Computed values

At the r2SCAN level, PtTi3N (space group I4/mcm) shows a C11 of 311 GPa, a C12 of 154 GPa, a C13 of 150 GPa, a C33 of 381 GPa, a C44 of 81.6 GPa and a C66 of 138 GPa.

According to r2SCAN, an OsV(110) slab (space group Pm-3m) (remark: on (110), C next to V, H to Os and V) has an activation barrier Ea for CH4(ads) dissociation calculated with the r2SCAN functional of 0.58 eV, a r2SCAN E_act for surface dissociation of CH4 (gas-phase initial state) of 0.417 eV, an energy of dissociatively adsorbed CH4 with adjacent fragments, using the r²SCAN functional of -0.30 eV and a TS energy for CH4 bond scission calculated with the r2SCAN meta-GGA of 0.42 eV.

At the HSE06 level, SbSO (space group I4/mmm) (at p = 6 GPa) shows a V/N of 16.2 Å3/atom.

At the MS-B86bl level, MnP-type IrSi (space group Pnma) shows a DOS within ~0.2 eV of EF of 0.432 states/eV per atom.

At the r2SCAN+rVV10 shifted to the HSE06 gap level, SnPuLi2Br8 (space group P-1) shows a refractive index at 589 nm at 17° to the c axis of 1.96, a n(589 nm) at 16° from the a axis of 2.04 and a refractive index for 589 nm light polarised at an angle of 24° to the b-axis of 2.23.

At the r2SCAN level, AgGaCr4S8 (space group F-43m) shows a V/N of 18.4 Å3/atom.

At the r2SCAN+D3(BJ) level, TaBiTe4 (space group C2/m) shows a DOS within ~0.2 eV of EF of 0.262 states/eV per atom.

According to r2SCAN, Pd4Sc2LuSi4 (space group Immm) has a color coordinate L* of 75, a CIELAB a* (+ red, − green) of -1, a b* value of 3 and a C* of 3.

According to r2SCAN, AlCa3N3 (space group P21/c) (at 600 kelvin) has a cubic-to-harmonic force ratio in percent at classical thermal displacements of 19, a percent 4-phonon contribution to τ⁻¹ of heat-carrying phonons of 16 and a wave-like tunneling share of κL in percent of 43.

At the r2SCAN level, Zn2BaSi2O7 (space group Cmcm) shows a bulk-to-shear modulus ratio of 3.26, a longitudinal sound velocity of 5.63 km/s, a sound velocity vT (shear mode) of 2.63 km/s, an average sound velocity of 2.96 km/s, a TD of 365 K and a κL,min of 1.0 W/mK.

According to HSE06, C12H14N2NiO4 (space group C2/c) has a computed Eg (direct) of 3.93 eV.

At the r2SCAN+rVV10 with HSE06 band edges level, Cr on Te's site in TeO2 (space group C2/c) (in the growth that favours it most) shows a formation energy in the +2 charge state with the Fermi level at the valence band maximum of 1.94 eV, a formation energy in the +1 charge state with the Fermi level at the valence band maximum of 1.93 eV, a formation energy in the 0 charge state with the Fermi level at the valence band maximum of 2.58 eV, a formation energy in the -1 charge state with the Fermi level at the valence band maximum of 4.12 eV and a formation energy in the -2 charge state with the Fermi level at the valence band maximum of 8.02 eV.

At the r2SCAN level, Zn3Cu2PtHf3 (space group P-62m) shows a mean imaginary part of the interband dielectric function from 800 to 2500 nm of 32.

At the r2SCAN level, amorphous titanium-tantalum-nickel alloy (59 at.% Ti, 33 at.% Ta and 8 at.% Ni) (remark: a learned potential made the glass; some cells are partly ordered; this method failed its lab check) shows a thermal conductivity (electron + phonon) at 100 K of 1.91 W/mK, a thermal conductivity (electron + phonon) at 150 K of 2.71 W/mK, a thermal conductivity (electron + phonon) at 200 K of 3.49 W/mK, a thermal conductivity (electron + phonon) at 250 K of 4.25 W/mK, a thermal conductivity (electron + phonon) at 400 K of 6.58 W/mK and a thermal conductivity (electron + phonon) at 500 K of 8.17 W/mK.

At the r2SCAN level, PdCo2V2 (space group P4/mbm) shows an electronic density of states at the Fermi level N(EF) of 0.67 per eV per atom.

At the r2SCAN+rVV10 level, NbZrHfTe6 (space group P3m1) shows a V/N of 29.5 Å3/atom.

According to HSE06 + spin-orbit coupling, Bi4Ca3Ba2 (space group P21/c) has an intrinsic conductivity normalised by the relaxation time τ at 300 K of 0.0042 ×10¹⁸ per Ω m s, an intrinsic conductivity normalised by the relaxation time τ at 600 K of 0.27 ×10¹⁸ per Ω m s and an intrinsic conductivity normalised by the relaxation time τ at 900 K of 1.3 ×10¹⁸ per Ω m s.

According to r2SCAN, TlCuScS3 (space group P21/m) has a plasma frequency of 1.90 eV, a √⟨v_F²⟩ of 2.71 ×10⁵ m/s, a bulk resistivity × electron mean free path of 38.1 ×10⁻¹⁶ Ω m², a lowest free-carrier plasma energy of 1.02 eV, a largest principal plasma frequency of 2.72 eV and a ρλ product along the best axis of 18.6 ×10⁻¹⁶ Ω m².

According to r2SCAN, Ru2BaGe2 (space group I4/mmm) has a principal EFG component Vzz at the Ba site of -16.3 ×10²¹ V/m², an EFG asymmetry (Ba) of 0.00, a magnitude of CQ(Ba) of 92.8 MHz, a highest nuclear quadrupole resonance frequency of barium of 46.4 MHz, a principal EFG component Vzz at the Ru site of 7.07 ×10²¹ V/m² and an EFG asymmetry (Ru) of 0.00.

According to r2SCAN+rVV10, VS2 (space group R-3m) has a magnetisation μ0M of 0.22 T and a DOS spin polarization at EF of 51 %.

According to r2SCAN, AgMg2Nd (space group Fm-3m) has an E_f of -0.11 eV atom⁻¹.

At the LAK level, Ga2CuTe4 (space group P-42m) shows a DOS within ~0.2 eV of EF of 0.487 states/eV per atom.

At the r2SCAN+rVV10 level, the 121Sb Mössbauer spectrum of La2BeSb4 (space group P-4m2) shows a site-averaged isomer shift δIS (rel. to InSb) of 0.02 mm/s.

At the r2SCAN level, TiNa2K3F9 (space group P-3m1) shows a mean K Bader volume of 20.1 Å³, a mean Na Bader volume of 7.6 Å³, a mean Ti Bader volume of 6.4 Å³ and a mean F Bader volume of 16.2 Å³.

According to r2SCAN, CuMg3Y2 (space group P63/mmc) has an interband contribution to ε2 at 3 eV of 9.8 and an interband contribution to ε2 at 5 eV of 4.9.

At the r2SCAN level, Bi4Ti3O12 (space group C2/m) shows a bulk-to-shear modulus ratio of 2.09, a longitudinal sound velocity of 4.34 km/s, a sound velocity vT (shear mode) of 2.34 km/s, an average sound velocity of 2.62 km/s, a TD of 332 K and a κL,min of 0.91 W/mK.

According to optB88-vdW, ordered Sn0.5Ge0.5Se2 (space group C2/m) (biaxial ε∥ = +0.75%, (100) plane) (remark: without LO-TO splitting) has an ω_max(Γ) of 238 cm^-1.

At the r2SCAN+rVV10 level, the (10-10) surface of Cd5TeSe4 (space group P3m1) (ending in Cd5Te2Se3 over Cd5Se5, from the bulk band edges) shows a CBM depth below vacuum of 5.00 eV.

According to PET-OMAD-S (machine-learned potential), ZnAgAu5 (space group P4/mmm) has a lowest Γ-point phonon frequency excluding acoustic modes (imaginary reported as negative) of 56.70 cm^-1.

At the r2SCAN+rVV10 level, R-3c Al2O3(01-12) on Fm-3m NbN(100) (remark: an idealized interface; this method failed its lab check) shows a static (relaxed-ion) inverse interfacial capacitance of -1.1 m²/F and a ΔEOT in the static (relaxed-ion) limit of -0.4 angstrom.

According to r2SCAN shifted to the HSE06 gap, Ba3InRhO6 (space group R-3c) has a refractive index perpendicular to the c axis at 589 nm of 2.15 and a refractive index at 589 nm for light polarized along c of 2.30.

At the r2SCAN level, K2H7P3O9 (space group P-1) shows a mean K Bader volume of 20.4 Å³, a mean H Bader volume of 5.3 Å³, a mean P Bader volume of 3.8 Å³ and a mean O Bader volume of 18.8 Å³.